Simulation summary

- AgAl$_{7}$ (space group Fm$\bar{3}$m, no. 225): DFT-LDA volume of the unit cell (32 atoms) 506.6 Å³, volume per atom 15.83 Å³
- zinc-blende magnesium sulfide: r²SCAN unit cell volume 180.6 Å³, number of formula units Z 4
- ordered Zr$_{2}$Te$_{2.5}$S$_{0.5}$ (space group C2/m, no. 12): GGA-PBEsol unit cell volume (20 atoms) 505.1 Å³, volume per atom 25.25 Å³
- Ba$_{2}$CaPbSe$_{4}$ (space group P2/m, no. 10): r2SCAN+rVV10 cell volume V 252.8 Å³, number of formula units Z 1
- Zr$_{3}$InB (space group Pm$\bar{3}$m, no. 221): r2SCAN+SOC unit-cell volume 101.0 Å³, number of formula units Z 1
- LuPt$_{2}$In (space group Fm$\bar{3}$m, no. 225): r²SCAN volume of the conventional unit cell (Z = 4) 297.4 Å³, volume per atom 18.59 Å³
- Mg$_{2}$IrSi$_{2}$ (space group P4/mbm, no. 127): PET-OMAD-S (machine-learned potential) unit cell volume (10 atoms) 160.5 Å³
- Au2Cd3 (space group P-3m1): r²SCAN unit cell volume 106.1 Å³, number of atoms in the cell 5, volume per atom 21.21 Å³
- Fe4CoAl2 (space group I4/mmm): r²SCAN unit cell volume (Z = 2) 166.6 Å³
- Li$_{2}$CaMgF$_{6}$ (space group Iba2, no. 45): r²SCAN cell volume V (Z = 16) 1826 Å³
- RhHgPb4 (space group I422): r²SCAN conventional cell volume 305.4 Å³, number of formula units Z 2
- SrAgAs (space group P63/mmc): r²SCAN cell volume V (Z = 2) 149.5 Å³
- aluminum phosphate (space group I$\bar{4}$, no. 82): PET-MAD-S 1.6 (machine-learned potential) unit cell volume 185.4 Å³, number of atoms in the cell 12
- K$_{4}$MgH$_{6}$ (space group P4/mnc, no. 128): r²SCAN unit cell volume 427.0 Å³, number of atoms in the cell 22
- SnVS$_{4}$ (space group P2/m, no. 10): vdW-DF-C09 conventional cell volume (6 atoms) 117.9 Å³, volume per atom 19.66 Å³
- Pb$_{4}$GeSe$_{2}$Te$_{3}$ (space group I4mm, no. 107): r²SCAN unit cell volume (20 atoms) 637.1 Å³
- TlCl$_{2}$Br (space group Cm, no. 8): r2SCAN+D3(BJ) unit cell volume 478.6 Å³, number of formula units Z 4, volume per atom 29.91 Å³
- Mo$_{3}$Ru$_{3}$Co (space group R3m, no. 160): PET-OMat-S (machine-learned potential) conventional cell volume (hexagonal axes) 299.4 Å³, number of formula units Z 3
- MgFeF$_{4}$ (space group C2/c, no. 15): HSE cell volume (Z = 4) 272.8 Å³
- LaTiSi3 (space group P63/mmc): r²SCAN cell volume (Z = 2) 193.2 Å³
- defect chalcopyrite zinc indium selenide: r²SCAN cell volume V (Z = 2) 384.5 Å³
- B5Al3PSb7 (space group Pmm2): GGA-PBEsol volume of the conventional unit cell 333.8 Å³, number of formula units Z 1
- LaYMg$_{2}$Ag$_{4}$ (space group R$\bar{3}$m, no. 166): r²SCAN unit cell volume (hexagonal axes, Z = 3) 541.9 Å³
- C2HO2NS2 (space group P-1): r2SCAN+D4 cell volume 437.4 Å³, number of atoms in the cell 32